First-principles data

| Crystal | System | Method | Electronic DOS in a window of about ±0.2 eV centered on the Fermi energy [states/eV per atom] |
|---|---|---|---|
| gray tin (Sn) | -2.4% uniaxial strain along [110] | SCAN | 0.080 |